DFT results

## Ba₂Cu₂Se₂S [C2/m, No. 12]
r²SCAN+rVV10 results
electron DOS effective mass: 0.76 m_e
effective density of states in the conduction band at room temperature: 1.7e+19 cm⁻³
ΔE to next CB: 0.57 eV
hole eff. mass: 1.1 m_e
valence-band density-of-states effective mass: 2.1 m_e
effective density of states for holes at room temperature: 7.7e+19 cm⁻³